Computed values

PrNb2Al20 (space group Fd-3m)
functional: r²SCAN
remark: 4f moments left out
magnetic moment: 0.00 μB per formula unit

YLaK2O4 (space group C2/m)
functional: r²SCAN
magnetic moment per formula unit: 0.00 μB

Co2MnCrZr2 (space group Cmcm)
functional: GGA-PBEsol
remark: doubtful; another spin order may be lower
total spin moment per formula unit: 0.97 μB

FeTmO3 (space group Pnma)
functional: r2SCAN+U
remark: 4f moments left out
magnetic moment per formula unit: 0.00 μB